Simulation summary

r2SCAN+rVV10 gives Ti3Cu2O (P4132) a largest atomic moment of 0.41 μB, a magnetisation of 0.00 T, a size of the spin polarisation at Fermi level of 0.00 % and a lead of parallel spins over the best other order of -4 meV per magnetic atom.
r2SCAN predicts that ScMgZr2 (P4mm) has a quadrupole coupling size (Mg) of 2.27 MHz and a highest NQR line (Mg) of 0.681 MHz.
r2SCAN+U+rVV10 and HSE06 gives alpha-CrF4 (P42/mnm, #136) an electronic permittivity of 2.58, an ionic permittivity of 2.19, a refractive index of 1.61, a birefringence of 0.008, a reflectance below the gap of 0.054 and an electronic polarisability of 4.90 Å³ per formula unit.
When TiO2 (rutile, P42/mnm) is measured, the surface electron affinity is 3.9 eV (approximate). LDA predicts that the (001) surface of rutile (TiO2) (t_film = 7.4 Å) has a surface electron affinity of 4.25 eV.
r2SCAN predicts that Ca4Pd3 (C2/m, #12) has a volume of 26.1 Å³ per atom.
r2SCAN predicts that FePd6Au (P4/mmm) has an interband ε2 (0.5 eV) of 57, an interband ε2 (0.75 eV) of 44, an interband ε2 (1 eV) of 50, an interband ε2 (1.25 eV) of 46, an interband ε2 (1.5 eV) of 34 and an interband ε2 (2 eV) of 23.
HSE06+D3 predicts that SbGaSSe2 (R3m) has a theoretical smallest direct gap of 1.400 eV.
Experimentally, Mg2SiO4 (forsterite, Pnma) at ambient pressure has a refractive index of 1.63 (at 589 nm, anisotropic crystal) and a size of the birefringence of 0.035 (at 589 nm). r2SCAN gives Mg2SiO4 (I-42d, #122) (under an applied pressure of 6 GPa) a lowest optical phonon at the zone centre (negative if imaginary) of 163.2 cm⁻¹, a mean electronic relative permittivity of 2.688, a long-wavelength refractive index (mean over directions) of 1.640 and a birefringence (extraordinary less ordinary index) of -0.019.